Compound, Symmetry, Case, Method, Remark, Result
magnesium orthovanadate, C2/m, -, r²SCAN, -, formation energy -2.72 eV/atom
glassy Te33.33O66.67, -, "O self-interstitial, arithmetic mean over sites", HSE, this method failed its lab check; a learned potential made the glass, transition level above valence band (0/-1) 2.16 eV; transition level below conduction band (0/-1) 1.76 eV; transition level above valence band (-1/-2) 1.00 eV; transition level below conduction band (-1/-2) 2.92 eV; transition level above valence band (0/-2) 1.58 eV; transition level below conduction band (0/-2) 2.34 eV
BaPr2CuO5, P4/mbm, 300 K, r²SCAN, -, median free path (heat carriers) 14 nm; median speed (heat carriers) 2.5 km/s; median lifetime (heat carriers) 6.4 ps
C15H10Br2N2O2, P-1, -, r²SCAN+rVV10, -, energy above hull 321 meV/atom; cohesive energy 5.15 eV/atom; density 1.96 g/cm³
RbLiThSe3, Cmcm, -, r²SCAN+rVV10, -, electron effective mass 0.89 m_e
CaNi2Pd, R-3m, -, r²SCAN, -, magnetic moment 0.25 μB/atom
Ce5Si4, P4_12_12, -, r²SCAN, -, "electrons per atom (filled shells, Ce 5d) 2.2; band centre from the Fermi level (filled shells, Ce 5d) -1.89 eV; electrons per atom (filled shells, Ce 4f) 1.1; band centre from the Fermi level (filled shells, Ce 4f) -0.38 eV; electrons per atom (filled shells, Si 3p) 2.8; band centre from the Fermi level (filled shells, Si 3p) -2.10 eV"
KBr (110) on a Ba2ZnAs2 (010) substrate, -, -, r²SCAN+rVV10, -, work of separation 0.338 J/m²; shortest distance across 3.32 Å; interface dipole -0.324 eV
Ca4NiO5, C2/m, (31-2)-oriented surface, r²SCAN, -, surface energy 0.75 J/m2
YMg4Ag, Pmma, -, r²SCAN, -, mean Bader charge (Y) 1.30 e; mean Bader charge (Mg) 0.68 e; mean Bader charge (Ag) -3.68 e
Pr2Cd3Sb4, I4/mmm, -, r²SCAN+rVV10, -, volume 31.3 Å³/atom
Dy3NiGaSe7, P63, at 300 K, r²SCAN, -, median free path (heat carriers) 23 nm; median speed (heat carriers) 1.9 km/s; median lifetime (heat carriers) 12 ps
LiN, Pnma, -, "r²SCAN, at 300 K with vibrations", -, volume at 300 K with vibrations by r2SCAN 8.75 Å³ per atom
Sc2Nb3Si3, Cmcm, -, r²SCAN, -, density 5.43 g/cm³; energy above competing phases 25 meV/atom; cohesive energy 5.91 eV/atom; states at Fermi level 0.54 per eV per atom
Ta4Ni3, P6/mmm, -, MACE-MPA-0 (machine-learned potential), -, formation energy -0.22 eV/atom
Sr2ScRh4Sb3, P-4m2, -, r²SCAN, -, states at the Fermi level per eV per atom of its element (Sr 4d) 0.35; states at the Fermi level per eV per atom of its element (Sc 3d) 0.51; states at the Fermi level per eV per atom of its element (Rh 4d) 0.46; states at the Fermi level per eV per atom of its element (Sb 5s) 0.022; states at the Fermi level per eV per atom of its element (Sb 5p) 0.37
BaCuAg, I-4m2, -, r²SCAN, -, nearest neighbours (Cu–Cu) 2.43 Å; nearest neighbours (Cu–Ag) 2.65 Å; nearest neighbours (Ba–Cu) 3.42 Å; nearest neighbours (Ba–Ag) 3.45 Å
Ba2Pt3Ga, Pmm2, -, r²SCAN, -, nearest neighbours (Pt–Ga) 2.44 Å; nearest neighbours (Pt–Pt) 2.61 Å; nearest neighbours (Ba–Pt) 3.29 Å
IrPt, P4/nmm, -, r²SCAN, -, absorption of a small sphere in water (400 to 700 nm) 8.1 μm²/μm³; absorption of a small sphere in water (700 to 1350 nm) 1.5 μm²/μm³
ScTi2N3, P-3m1, -, r²SCAN, -, magnetic moment 0.00 μB/atom
DyAgTe2, P-42_1m, -, r²SCAN+rVV10, -, rms displacement along one axis at 298 K (Ag) 0.158 Å; rms displacement along one axis at 298 K (Dy) 0.107 Å; rms displacement along one axis at 298 K (Te) 0.109 Å
MgInF5, C2/c, -, r²SCAN, -, mean on site force constant (Mg) 205 N/m; mean on site force constant (In) 323 N/m; mean on site force constant (F) 128 N/m
ErMoO4F, P21/c, "O on F's site, in the growth that favours it most", r²SCAN with HSE06 band edges, -, formation energy with Fermi level in mid gap 1.34 eV
CoAlSi, F-43m, -, r²SCAN, -, absorption of a small sphere in water (400 to 700 nm) 27 μm²/μm³; absorption of a small sphere in water (700 to 1350 nm) 5.3 μm²/μm³
SrIrIn4, Pmma, conduction electrons, r²SCAN with spin–orbit coupling, "The undoped crystal's own electrons and holes change the coefficient by 10 μV/K or more up to 10²¹ per cm³ at 300 K, up to 10²¹ at 600 K and up to 10²¹ at 900 K, and the second set's often at heavier doping and lower temperature too. Those values, of which some even have their sign reversed, hang on the overlap, and on giving electrons and holes the same relaxation time. HSE06 gives these bands no gap", Seebeck coefficient at 300 K (doping 1e+18 per cm³) 1 μV/K; Seebeck coefficient at 300 K (doping 1e+19 per cm³) 1 μV/K; Seebeck coefficient at 300 K (doping 1e+20 per cm³) 2 μV/K; Seebeck coefficient at 300 K (doping 1e+21 per cm³) 4 μV/K
monocalcium aluminate, P2_1/m, -, r²SCAN, -, band gap's slope at 300 K -0.56 meV/K; band gap's zero point shift -677 meV; band gap's shift at 300 K -754 meV; band gap's change from 0 to 300 K -77 meV; mean electronic permittivity 3.10
YSc3Ag4, P4/mmm, -, r²SCAN, -, states at the Fermi level 0.68 per eV per atom
Ba2Mg(BO3)2, R-3m, antisite Mg on the Ba sublattice, r²SCAN with HSE06 band edges, -, emission width at 300 K (hole capture at charge -1) 0.70 eV
chalcopyrite Ga0.5Al0.5As, -, "antisite Al on the Ga sublattice, in the growth regime where the defect forms most readily", r²SCAN with HSE06 band edges, -, formation energy with Fermi level in mid gap -0.01 eV
Au3Ge2Bi2, C2/m, -, r²SCAN+rVV10, -, resistivity times mean free path along worst axis 21.0 ×10⁻¹⁶ Ω m²
HgGa4Sb4Te, R3m, at 600 K, r²SCAN+rVV10, -, lattice thermal conductivity 1.4 W/(m K); isotopically pure lattice thermal conductivity 1.4 W/(m K); lattice thermal conductivity in 100 nm grains 1.2 W/(m K); lattice thermal diffusivity 0.98 mm²/s; isochoric heat capacity 1.39 MJ/(m³ K); heat capacity weighted anharmonic linewidth percent of frequency 7.1
MnCo6Ga6, Immm, -, GGA-PBEsol, -, volume 12.8 Å³/atom